First-principles data

| Compound | Symmetry | System | Functional | Remark | Average electron effective mass [mₑ] |
|---|---|---|---|---|---|
| triclinic VSnTlF6 | No. 1 | - | r2SCAN+U | - | 29.00 |
| monoclinic InAlMgS2Te2 | No. 5 | - | r²SCAN | - | 0.28 |
| trigonal RuZnTlCl6 | No. 149 | - | r2SCAN+rVV10 | - | 11.00 |
| trigonal Sn2GeI6 | No. 162 | - | r2SCAN+rVV10 | - | 0.35 |
| orthorhombic Fe2Sr3N4 | No. 52 | - | r²SCAN | - | 14.00 |
| monoclinic C14H8S4 (DB-TTF) | No. 9 | - | r2SCAN+rVV10 | - | 5.00 |
| orthorhombic Cd2MgSe2S | No. 36 | - | r2SCAN+rVV10 | - | 0.18 |
| triclinic C12H12Cl4N2Ni | No. 2 | - | HISS | - | 1.08 |
| monoclinic C10H6Tl2F4N4 | No. 12 | - | rVV10 | - | 2.15 |
| monoclinic C4H11NO3S | No. 14 | - | r2SCAN+rVV10 | - | 1.90 |
| tetragonal MoFeSbO6 | No. 102 | - | r2SCAN+U | - | 6.30 |
| Cu2Sc2S3Te | C2 | - | HISS | - | 0.45 |
| tetragonal SnS2 (stannic sulfide) | No. 122 | - | r²SCAN | - | 0.38 |
| triclinic C4H6Cl10Si4 | No. 2 | at 2 gigapascals | r2SCAN+D3(BJ) | - | 1.79 |
| GaNbO4 | F-43m | - | mBEEF | - | 0.79 |
| C2H2N4O12 | P21/c | +2.4% biaxial strain in the (010) plane, other dimensions held | HSE06+D3(BJ) | doubtful | 8.18 |
| RbLiPaS3 | Cmcm | - | r2SCAN+rVV10 | - | 7.70 |
| tetragonal ZrOTe | No. 129 | - | PBEsol | - | 0.98 |
| LiCo2TeO6 | P1 | - | r2SCAN+U | - | 5.50 |
| monoclinic InTlK2O4 | No. 10 | - | r2SCAN+D3(BJ)-ATM | - | 0.33 |
| monoclinic ordered Ge1.5SnSi0.5N4 | No. 6 | - | SCAN | - | 0.24 |
| tetragonal HgLa2O2S2 | No. 137 | - | r²SCAN | - | 0.43 |
| KTlMnSnI6 | R3 | - | PBEsol | - | 0.65 |
| tetragonal FeMnSbO6 | No. 102 | - | r2SCAN+U | - | 3.50 |